1. CdMnCr4Se8 (F-43m): PBEsol unit-cell volume (56 atoms) 1186 Å³
2. ordered Sn₀.₅Ge₀.₂₅Si₀.₂₅ (I4̄2d, tetragonal): r2SCAN cell volume V (16 atoms) 447.2 Å³, volume per atom 27.95 Å³
3. MgCd4ZnTe6 (P3m1): PET-MAD-S 1.6 (machine-learned potential) unit cell volume (Z = 1) 405.9 Å³
4. LaCo₉Si₄ (I4/mcm, tetragonal): PBEsol volume of the unit cell 667.0 Å³, number of atoms in the cell 56
5. SbSI (P3m1, trigonal): rev-vdW-DF2 conventional cell volume (Z = 1) 92.34 Å³
6. zinc-blende AlP: PBE unit cell volume 166.9 Å³, number of atoms in the cell 8
7. SrRh₂B₂N (I4/mmm, tetragonal): PBEsol unit cell volume (12 atoms) 147.9 Å³, volume per atom 12.33 Å³
8. KLi₂SbSe₄ (I4̄2m, tetragonal): PBEsol unit cell volume 426.0 Å³, number of formula units Z 2
9. TaV₄CN₄ (P3m1, trigonal): r2SCAN conventional cell volume (10 atoms) 91.33 Å³, volume per atom 9.133 Å³
10. FeCo6 (C2/m): r2SCAN conventional cell volume (Z = 2) 154.8 Å³, volume per atom 11.06 Å³
11. U6Si5 (C2/m): r2SCAN volume of the conventional unit cell 406.8 Å³, number of atoms in the cell 22
12. LiNbS₂ (P6̄m2, hexagonal): SevenNet-0 (machine-learned potential) unit-cell volume 256.6 Å³, number of formula units Z 4
13. Heusler Pd₂HfAl (Fm3̄m, cubic): optB88-vdW cell volume (16 atoms) 264.2 Å³
14. UAuSb₂ (P4/nmm, tetragonal): LDA (remark: not the ground state) unit cell volume 177.9 Å³, number of atoms in the cell 8
15. WAu₃ (Fm3̄m, cubic): PBE unit cell volume 277.0 Å³, number of formula units Z 4
16. Rb (Im-3m): PET-OMat-S (machine-learned potential) unit-cell volume 180.9 Å³, number of atoms in the cell 2